Calculated properties

Within r2SCAN, Al2Ni3Sc (P6/mmm, #191) is found to have a Sc 3d partial density of states at the Fermi level per eV per Sc atom of 0.55, a Ni 3d partial density of states at the Fermi level per eV per Ni atom of 0.38 and an Al 3p partial density of states at the Fermi level per eV per Al atom of 0.30.